ordered Na0.5Li0.5Ta0.5Nb0.5O3 (R3)
functional: SevenNet-l3i5+D3(BJ) (machine-learned potential)
unit cell volume (hexagonal axes): 360.8 Å³
number of atoms in the cell: 30
volume per atom: 12.03 Å³

MgSc3Fe2 (P4/mmm)
functional: PBEsol
unit cell volume: 103.9 Å³
number of atoms in the cell: 6
volume per atom: 17.32 Å³

Sr-Pb compound SrPb3 (Pm-3m)
functional: LDA
unit cell volume: 116.7 Å³
number of atoms in the cell: 4

BaSr2Mn4Hg2As4 (Cmmm)
functional: r²SCAN
unit cell volume (26 atoms): 637.8 Å³
volume per atom: 24.53 Å³

RbAlHf2S5O (Amm2)
functional: PBE
unit cell volume: 464.5 Å³
number of formula units Z: 2

titanium niobium hydride TiNbH4 (P4/mmm)
functional: r²SCAN
unit cell volume: 44.94 Å³
number of atoms in the cell: 6

ScNiP (Pnma)
functional: r²SCAN
unit cell volume: 166.0 Å³
number of formula units Z: 4

Mn2GeCl6 (C2/m)
functional: r²SCAN+rVV10
unit cell volume: 424.1 Å³
number of formula units Z: 2